{"compound": "Au6Ge4Sr", "space_group": "No. 121", "method": "DFT-r2SCAN", "calculated band gap with spin-orbit coupling [eV]": 0.00}
{"compound": "BaCo4O12Sb2", "space_group": "No. 87", "system": "at T = 600 K", "method": "r2SCAN+U", "median free path (heat carriers) [nm]": 22, "median speed (heat carriers) [km/s]": 3.2, "median lifetime (heat carriers) [ps]": 6.3}
{"compound": "AlCr5S8", "space_group": "F-43m", "method": "DFT-r2SCAN", "mean phonon frequency (Al) [cm-1]": 305, "mean phonon frequency (Cr) [cm-1]": 221, "mean phonon frequency (S) [cm-1]": 269}
{"compound": "La2PtRh", "space_group": "No. 11", "method": "DFT-r2SCAN", "field gradient Vzz (Rh) [×10²¹ V/m²]": 4.96, "field gradient's asymmetry (Rh)": 0.89}
{"compound": "InVZn2", "space_group": "No. 123", "method": "DFT-r2SCAN", "mean interband ε2 from 800 to 2500 nm": 26}
{"compound": "Zr3Al", "space_group": "Pm-3n", "system": "spin-orbit: if heavy", "method": "r2SCAN with the coupling to phonons", "Sommerfeld coefficient γ in r2SCAN, with any correction for spin-orbit coupling [mJ/(mol K²)]": 23.15}
{"compound": "Fm-3m Ag(110) on Pmn21 Cu3AsS4(010)", "method": "r2SCAN+rVV10", "shortest distance across [Å]": 2.51, "interface dipole [eV]": -0.793}
{"compound": "Y3RhPt2InGe2", "space_group": "Amm2", "method": "DFT-r2SCAN", "elastic constant (C11) [GPa]": 148, "elastic constant (C12) [GPa]": 106, "elastic constant (C13) [GPa]": 102, "elastic constant (C22) [GPa]": 182, "elastic constant (C23) [GPa]": 74.1, "elastic constant (C33) [GPa]": 180}
{"compound": "Li2S", "space_group": "No. 62", "method": "DFT-r2SCAN", "electron Frohlich coupling": 2.85, "electron polaron binding [meV]": 145, "electron polaron mass [m_e]": 1.8, "mean longitudinal polar phonon [meV]": 49}
{"compound": "V3Pd2", "space_group": "I4/mmm", "method": "r2SCAN-L", "density of states within about 0.4 eV of the Fermi level [states/eV per atom]": 0.911}
{"compound": "amorphous Si0.63Ba0.37O0.636N0.662", "method": "r2SCAN+rVV10", "remark": "a learned potential made the glass; this method failed its lab check; its conductivities tend to be low", "Allen-Feldman thermal conductivity (100 K) [W/(m K)]": 0.291, "Allen-Feldman thermal conductivity (150 K) [W/(m K)]": 0.392, "Allen-Feldman thermal conductivity (200 K) [W/(m K)]": 0.466, "Allen-Feldman thermal conductivity (250 K) [W/(m K)]": 0.520, "Allen-Feldman thermal conductivity (400 K) [W/(m K)]": 0.616, "Allen-Feldman thermal conductivity (500 K) [W/(m K)]": 0.650}
{"compound": "Ni4Zr3", "space_group": "No. 139", "method": "BEEF-vdW", "volume [Å³ per atom]": 16}